First-principles data

YPdPt4Al2 (I4/mmm) | r²SCAN | E_f: -1.14 eV/atom
BaGaCr2O8 (P-3) | r2SCAN+U | E_f: -2.14 eV/atom
Cs2H9Mg3Rb (R-3m, No. 166) | r²SCAN | E_f: -0.33 eV/atom
CuO5Se2 (C2/c, No. 15) | HSE06+D3(BJ) (remark: not the ground state) | E_f: -0.72 eV/atom
CrO4U (Pbcn, No. 60) | r²SCAN | E_f: -3.10 eV/atom
Ag3Mg4Zn (R-3m, No. 166) | r²SCAN | E_f: -0.18 eV/atom
Li4Pt (I4/m, No. 87) | r²SCAN | E_f: -0.35 eV/atom
ScRhCuAu (Pmmm) | PET-MAD-S 1.6 (machine-learned potential) | E_f: -0.63 eV/atom
BeP2Pb (I-42d, No. 122) | r²SCAN | E_f: -0.10 eV/atom
Ba6CuK2Nb6O30Ta3 (P2/m, No. 10) | r²SCAN | E_f: -3.02 eV/atom
rock-salt EuSe (Fm-3m, No. 225) | BLYP | E_f: -2.09 eV/atom [measured: formation enthalpy -450.4 kJ/mol (298 K)]
GeLa2Ru2 (C2/c, No. 15) | r²SCAN | E_f: -0.50 eV/atom
C7H4Ag2O6S (C2/c, No. 15) | r2SCAN+rVV10 | E_f: -0.52 eV/atom
CuHfTi (P4/mmm, No. 123) | GGA-PBEsol | E_f: -0.12 eV/atom
PtV5 (C2/m, No. 12) | r²SCAN | E_f: -0.32 eV/atom
Ba2Pt3RuO12 (R-3m) | r²SCAN | E_f: -1.25 eV/atom